Calculated properties

KAlTe₂ (I4̄2d, #122) by r2SCAN+rVV10 -> formation enthalpy -0.90 eV/atom
Ta₃Ti₂ (I4/mmm, #139) by HSE06 (remark: doubtful: it includes the strain energy of another functional's geometry) -> formation enthalpy 0.15 eV/atom
ZnSc₂S₄ (Fd3̄m, #227) by r2SCAN -> formation enthalpy -1.85 eV/atom
FeAu₄ (I4/m, #87) by r2SCAN -> formation enthalpy 0.05 eV/atom
Rb₂Ag₂HfO₄ (C222, #21) by HSE06 (remark: doubtful: it includes the strain energy of another functional's geometry) -> formation enthalpy -1.51 eV/atom
C-type scandium(III) oxide by PBEsol -> formation enthalpy -3.64 eV/atom [experiment: formation enthalpy = -455.6 kcal/mol (298 K)]
TiSn₂S₃Se₃ (R3, #146) by MACE-MPA-0+D3(BJ) (machine-learned potential) -> formation enthalpy -0.69 eV/atom
K2PbBeBr6 (R3) by r2SCAN+rVV10 -> formation enthalpy -1.38 eV/atom
Si₃P₄ (P6₃/m, #176) by PET-OMat-S (machine-learned potential) -> formation enthalpy 0.07 eV/atom
CsCu₂ICl₂ (P2₁/m, #11) by r2SCAN+rVV10 -> formation enthalpy -1.08 eV/atom
Ta₃Nb₂O₁₁ClF (P1, #1) by r2SCAN+D4 -> formation enthalpy -2.92 eV/atom
TiNiCu (I4mm, #107) by r2SCAN -> formation enthalpy -0.31 eV/atom
Y₅Ru₄Ga (P4/mmm, #123) by HSE06 (remark: doubtful: it includes the strain energy of another functional's geometry) -> formation enthalpy -0.50 eV/atom
BaAgInGa₂ (Imm2, #44) by r2SCAN-L (remark: doubtful: it includes the strain energy of another functional's geometry) -> formation enthalpy -0.40 eV/atom
BiSeCl (P21/m) by optPBE-vdW -> formation enthalpy -0.76 eV/atom
CaLaO(BO3) (Pnma) by r2SCAN -> formation enthalpy -3.30 eV/atom
HfMoS₂Te₂ (P3m1, #156) by SCAN (remark: doubtful: it includes the strain energy of another functional's geometry) -> formation enthalpy -0.77 eV/atom
AlSbO3 (R-3) by r2SCAN -> formation enthalpy -2.38 eV/atom
Hf₂CoSi₂ (C2/m, #12) by r2SCAN -> formation enthalpy -0.84 eV/atom
BaAu6Zn (R-3m) by r2SCAN -> formation enthalpy -0.36 eV/atom
Ca₂FeN₂ (C2/m, #12) by PBEsol (remark: not the ground state) -> formation enthalpy -0.82 eV/atom
Sn₃TeSe₂ (Pnma, #62) by r2SCAN+rVV10 -> formation enthalpy -0.40 eV/atom
CsPtHCl₆ (P1, #1) by r2SCAN+rVV10 -> formation enthalpy -1.06 eV/atom
1T-Gd₂CCl₂ by r2SCAN+rVV10 -> formation enthalpy -1.76 eV/atom